Calculated properties

orthorhombic Mg$_2$(BO$_3$)F (No. 62) was studied in r2SCAN meta-GGA, where its magnetic moment equals 0.00 μB/formula unit. Within HSE06 hybrid DFT, hexagonal titanium mononitride (No. 187) (remark: another spin order may be lower) is found to have a total magnetization of 0.93 μB per formula unit.